Simulation summary

At the r2SCAN level, LiRh (Pm-3m) shows a volume of the conventional unit cell (Z = 1) of 24.08 Å³.
At the revPBE+D3 level, chalcopyrite copper aluminum sulfide shows a unit cell volume (16 atoms) of 284.8 Å³.
According to TM, AgCu2VSe4 (P-42m, #111) has a unit-cell volume of 182.1 Å³ and a number of formula units Z of 1.
At the PBEsol level, Co8PdPtNi4 (Pm, #6) shows a cell volume of 157.0 Å³, a number of atoms in the cell of 14 and a volume per atom of 11.21 Å³.
At the mBEEF level, In3PAsSb (C222_1, #20) shows a cell volume of 709.8 Å³ and a number of atoms in the cell of 24.
At the rev-vdW-DF2 level, CsGaO2 (P4/mmm, #123) shows a volume of the conventional unit cell of 72.67 Å³, a number of formula units Z of 1 and a volume per atom of 18.17 Å³.
According to rev-vdW-DF2, 2H-tungsten(IV) selenide has a unit cell volume of 123.7 Å³ and a number of formula units Z of 2.
According to r2SCAN+D4, PbFCl-type bismuthyl bromide has a cell volume V (Z = 2) of 127.1 Å³.